At the r2SCAN+rVV10 level, PaCe<sub>2</sub>Cs<sub>2</sub>Se<sub>6</sub> (space group #12) shows a sizes of spin moments (with spin-orbit coupling, Ce) of 1.00 μB, a sizes of spin moments (with spin-orbit coupling, Pa) of 0.86 μB and a net spin moment (with spin-orbit coupling) of 2.91 μB per formula unit.